Calculated properties

Q: What does DFT-r2SCAN give for Zr₂CoAs [P2₁/m]?
A: The ω_p is 2.27 eV, the v_F,rms is 2.44 ×10⁵ m/s, the product of resistivity and mean free path is 24.9 ×10⁻¹⁶ Ω m², the minimum plasma frequency is 2.06 eV, the highest plasma frequency ω_p in any direction is 2.47 eV and the resistivity–mean free path product along the best axis is 21.5 ×10⁻¹⁶ Ω m².

Q: What does r2SCAN+rVV10 give for La₃GaBr₃ [Pm-3m]?
A: The absorption cross section per particle volume (C_abs/V) for a small sphere immersed in water, 400 to 700 nm is 32 μm²/μm³ and the absorption cross section per particle volume (C_abs/V) for a small sphere immersed in water, 700 to 1350 nm is 10 μm²/μm³.

Task: estimate the B1WC result for Cu2CdGeTe4 [I-4].
Answer: computed E_g^dir 0.541 eV

Task: estimate the DFT-r2SCAN result for CoIrAl₂ [P4/mmm].
Answer: abs(m_spin) on Co (SOC) 1.00 μ_B

Task: estimate the r2SCAN+rVV10 result for U(P2S6)2 [I41/a].
Answer: electron density-of-states effective mass 9.5 m0, N_c at 300 K 7.3e+20 cm⁻³, separation between the lowest conduction band and the next one of the same spin 0.00 eV, opposite-spin CB edge relative to the overall CB minimum 0.83 eV, hole DOS effective mass 11 m0 and N_V (300 K) 8.7e+20 cm⁻³

Q: What does DFT-r2SCAN give for Sn3Ge3SeS3Te2 [P1] (P1 order with 38% unlike pairs) (remark: doubtful: it includes the strain energy of another functional's geometry)?
A: The energy per atom referenced to the Cm atomic arrangement is 0.693 meV atom⁻¹.

Task: estimate the DFT-r2SCAN result for LiHS [Ama2].
Answer: lowest zone-centre optic mode frequency (negative when imaginary) 133.8 1/cm, direction-averaged optical dielectric constant 2.977 and n_∞ (orientational average) 1.725

Q: What does DFT-PBEsol give for Y2Sc2Se3S [Pm] (-1% biaxial strain in the (001) plane)?
A: The average volume per atom is 21 A^3/atom.

Task: estimate the DFT-r2SCAN result for Hf₂Ge₃Si [Amm2].
Answer: computed band gap 0.0 eV

Q: What does DFT-r2SCAN give for a neutral Ni vacancy in BaNi2Al9 [P6/mmm] (Ni-rich)?
A: The formation energy without structural relaxation is 2.43 eV and the change in total magnetization is 0.0 μ_B.

Task: estimate the DFT-r2SCAN result for the (110) surface of Tm₂Au₂In [P4/mbm] (terminated by half a layer of In, with Tm beneath).
Answer: work function Φ 3.9 eV

Q: What does DFT-r2SCAN give for Ta₂Nb₅W [I4/mmm]?
A: The shortest Nb–Nb bond length is 2.82 Å, the d_NN(Nb–W) is 2.82 Å and the d_NN(Ta–Nb) is 2.86 Å.

Task: estimate the DFT-r2SCAN result for Hf₂Zr₃In [Pmc2₁].
Answer: D(E_F) 0.93 per eV per atom

Q: What does r2SCAN+U give for Co₆OF₁₁ [Amm2]?
A: The N_V (300 K) is 3.5e+20 cm⁻³, the separation of the two highest valence bands in the VBM spin channel is 0.12 eV and the separation of the valence-band edges of the two spin channels is 0.15 eV.

Task: estimate the DFT-r2SCAN result for MnNi₂ [Pnma].
Answer: orbital-resolved DOS at E_F for Mn 3d (eV⁻¹ per Mn atom) 0.27 and orbital-resolved DOS at E_F for Ni 3d (eV⁻¹ per Ni atom) 0.57

Task: estimate the r2SCAN+U result for BiCrGeO₆ [P4₂nm].
Answer: bulk elastic modulus 204 GPa

Q: What does DFT-r2SCAN give for La₅Au₂Bi [I4/mcm]?
A: The shear modulus μ is 16.1 GPa, the modulus of elasticity in tension is 43.5 GPa, the negative ratio of transverse to axial strain is 0.35, the density is 8.52 g cm⁻³, the bulk modulus (K) is 49.6 GPa and the universal anisotropic index is 0.61.

Task: estimate the r2SCAN with HSE06's shift result for amorphous Se₅₃As₃₆Ge₁₁ (remark: a learned potential made the glass).
Answer: RI at 1550 nm 2.838

Q: What does DFT-r2SCAN give for HfFe₄B [P6/mmm]?
A: The magnetic moment per atom is 1.3 μB/atom.

Q: What does r2SCAN+rVV10 give for Fe2NbSe3 [P21/m]?
A: The Nb local moment is -0.56 μ_B.

Q: What does r2SCAN shifted to the HSE06 gap give for BaFeN3 [Cmcm]?
A: The computed absorption onset relative to the band gap is 0.11 eV, the optical absorption edge at 10 μm⁻¹ (direct transitions only) is 2.21 eV, the optical absorption coefficient for vertical transitions at a wavelength of 589 nm is 6.8 per μm and the photovoltaic efficiency limit of a 0.5 μm film from direct optical transitions is 25.8 %.

Q: What does DFT-HSE06 give for CaMo₃O(PO₄)₃ [P2₁/m]?
A: The largest magnitude of the magnetisation integrated over one Mo-centred atomic sphere is 1.70 μ_B.

Task: estimate the PET-OMAD-S (machine-learned potential) result for PbSiGe6 [I-4] (+1% biaxial strain in the (001) plane).
Answer: lowest zone-centre optic mode frequency (negative when imaginary) 54.27 1/cm

Task: estimate the DFT-HSE06 result for N on Cd's site in CdCN2 [R-3m].
Answer: ε(+1/−1) − E_v 0.25 eV and E_c − ε(+1/−1) 3.38 eV